First-principles data

Crystal, Symmetry, Theory, Remark, Result
Ca5VP4, Pmc21, r2SCAN meta-GGA, -, volume of the conventional unit cell 1843 Å³; number of formula units Z 8
MgV3O6, C2/m, r2SCAN meta-GGA, -, cell volume 401.6 Å³; number of atoms in the cell 40; volume per atom 10.04 Å³
Al5BaNiPd, "Imm2, #44", PET-OMat-S (machine-learned potential), -, unit-cell volume 310.8 Å³; number of formula units Z 2
AsBi3Pb2Zn2, "C2, #5", HSEsol+SOC, -, unit cell volume (Z = 2) 523.1 Å³
CsRbH2Br3Cl, C2, r2SCAN meta-GGA, -, volume of the unit cell 512.9 Å³; number of atoms in the cell 16
MnO5PV, "C2/c, #15", r2SCAN+U, -, unit cell volume 356.5 Å³; number of formula units Z 4
CsGe4Li12Na3O16, "I4/m, #87", r2SCAN meta-GGA, -, cell volume (72 atoms) 802.8 Å³; volume per atom 11.15 Å³
MgCd5S3Se3, P3m1, PET-OMAD-S (machine-learned potential), -, cell volume V 312.7 Å³; number of formula units Z 1; volume per atom 26.06 Å³
CsYOS, Pmm2, DFT (PBE), -, unit-cell volume 122.3 Å³; number of formula units Z 1
F6Li2Ti, "P-31m, #162", PET-MAD-S 1.6 (machine-learned potential), -, unit-cell volume (9 atoms) 90.25 Å³
rock-salt HfN, Fm-3m, DFT (PBE), doubtful, volume of the conventional unit cell (Z = 4) 93.25 Å³; volume per atom 11.66 Å³
sphalerite-type CdSe, -, PBE+D3(BJ), -, cell volume V (Z = 4) 230.9 Å³